Calculated properties

At the PBEsol level, NaAuTe (F4̄3m, #216) shows a unit-cell volume (12 atoms) of 301.8 Å³ and a volume per atom of 25.15 Å³.
According to PBEsol, ZnTlF3 (Pm-3m) has a unit-cell volume of 69.68 Å³, a number of formula units Z of 1 and a volume per atom of 13.94 Å³.
At the PET-OMat-S (machine-learned potential) level, Ge₂Si (C2, #5) shows a unit-cell volume (Z = 8) of 492.4 Å³.
According to LDA, Pt₂In₃Ga (P4̄m2, #115) has a unit-cell volume of 120.7 Å³ and a number of atoms in the cell of 6.
At the r²SCAN level, CdAl₂ (P3̄m1, #164) shows a unit-cell volume of 54.41 Å³ and a number of formula units Z of 1.
At the rev-vdW-DF2 level, SnGeS₂ (P2₁/m, #11) shows a unit-cell volume of 183.0 Å³ and a number of formula units Z of 2.
According to rVV10, Bi₂InSbSe₆ (R3m, #160) has a unit-cell volume (hexagonal axes) of 862.2 Å³ and a number of formula units Z of 3.
According to r2SCAN+rVV10, Li₂CdSnSe₄ (Pna2₁, #33) has a unit-cell volume (Z = 4) of 831.0 Å³.
At the PET-OMat-S (machine-learned potential) level, RbHgBr₃ (C2/m, #12) shows a unit-cell volume (Z = 4) of 812.1 Å³.
According to SG4, Ag₈Li (P3̄m1, #164) has a unit-cell volume (9 atoms) of 148.3 Å³.
At the PBE level, Sn2GePb (Pm) shows a unit-cell volume (16 atoms) of 555.9 Å³.
According to r²SCAN, CdZnHf₂O₆ (R3, #146) has a unit-cell volume (hexagonal axes) of 368.9 Å³, a number of atoms in the cell of 30 and a volume per atom of 12.30 Å³.